With PBEsol, we obtain for Al3InSnO8 (#8) a conventional cell volume (Z = 2) of 303.1 Å³ and a volume per atom of 11.66 Å³.
Calculations on HfTa2C3 (#71) with r²SCAN yield a conventional cell volume of 138.0 Å³ and a number of formula units Z of 2.
Calculations on Na2GaAlO4 (I-4) with PBEsol yield a unit-cell volume of 201.7 Å³, a number of formula units Z of 2 and a volume per atom of 12.60 Å³.
Calculations on GdCo2NiB2 (#65) with r²SCAN yield a conventional cell volume of 131.4 Å³ and a number of atoms in the cell of 12.